Sn2AsS (R-3m), -3.6% uniaxial strain along [11-20], other dimensions held
functional: PET-OMat-S (machine-learned potential)
lowest optical-branch frequency at the BZ center (negative for an imaginary mode): 32.48 1/cm

HfTi3S8 (R-3m)
functional: PET-OMAD-S (machine-learned potential)
remark: doubtful: the cell and its end members may not have kept one structure
alloy formation enthalpy from the Fd-3m parent compounds TiS2 and HfS2: 10.39 meV per atom

Ti2CTe (R3m)
functional: DFT (r2SCAN)
real part ε_1 of the complex permittivity for 633 nm light: 4.2
Im(ε) at 633 nm: 16

ZnIn2Te2Se2 (P1)
functional: r²SCAN+rVV10 and r²SCAN
wavenumber of the most intense infrared band: 202 1/cm
integrated intensity of the strongest infrared absorption band: 256 km/mol
infrared intensity sum: 1137 km/mol
ω_LO,max: 225 1/cm